DFT results

Crystal	Symmetry	System	Functional	Remark	Result
BeCdSi2P4	I-4	(001)-oriented surface, outermost layer a half layer of CdSi, subsurface 2 P, from the bulk band edges	HSE06	-	surface electron affinity χ 2.94 eV
P63/mmc Nb2AlC(0001) on R-3c AlF3(0001)	-	-	r2SCAN+rVV10	-	shortest nearest-neighbor distance across the interface 1.80 Å; dipole-induced potential shift at the interface -2.07 eV
As<sub>2</sub>PSb	Pm	300 K	r2SCAN+rVV10	metallic, and in good metals electrons carry most of the heat; the lattice part leaves out scattering by electrons, so may be too high	lattice heat conductivity 6.8 W/(m·K); lattice thermal conductivity κ<sub>l</sub> in the absence of isotopic disorder 6.9 W/(m·K); lattice thermal conductivity at a grain size of 100 nm 4.8 W/(m·K); thermal diffusivity due to phonons 4.2 mm²/s; volumetric heat capacity at constant volume 1.63 MJ/(m³ K); heat-capacity-weighted anharmonic phonon linewidth as a percentage of frequency 0.83
F<sub>6</sub>Li<sub>2</sub>Pd	P4<sub>2</sub>/mnm	-	GW (G0W0@r2SCAN)	-	computed E<sub>g</sub>^dir 5.83 eV; Z(VBM) 0.75; renormalisation factor Z at the conduction-band minimum 0.77; computed E<sub>gap</sub> with SO coupling 5.82 eV; computed smallest same-k valence-to-conduction gap with SOC 5.82 eV
ZrMo2O8	C2/m	+2.25% shear strain between [100] and [010]	PET-OMat-S+D3(BJ) (machine-learned potential)	-	E(ε) − E(0) 1.041 meV/atom; tangential stress 0.921 GPa
B<sub>6</sub>MgV<sub>2</sub>	P6/mmm	-	PBEsol	-	near-Fermi-level density of states (DOS, window half-width ≈ 0.2 eV) 0.257 states/eV per atom
CmIrO<sub>4</sub>	P2<sub>1</sub>/c	-	r2SCAN	-	local magnetic moment on Cm 6.20 μB; Ir magnetic moment -0.74 μB
CuFe<sub>2</sub>NNi	P4/mmm	-	r2SCAN	-	EFG tensor eigenvalue V<sub>zz</sub> for Fe -9.12 ×10²¹ V/m²; iron electric field gradient (EFG) asymmetry parameter 0.33; EFG tensor eigenvalue V<sub>zz</sub> for Ni -0.50 ×10²¹ V/m²; nickel electric field gradient (EFG) asymmetry parameter 0.46; magnitude of the Ni quadrupole coupling constant 1.98 MHz; highest NQR transition frequency for Ni 1.02 MHz